Calculated properties

| Crystal | Symmetry | Case | Method | Electronic specific heat coefficient Cel/T [mJ/(mol K²)] |
|---|---|---|---|---|
| TaNb6WC4 | P3m1 | -0.5% biaxial strain in the (0001) plane | PBEsol+DMFT | 7.55 |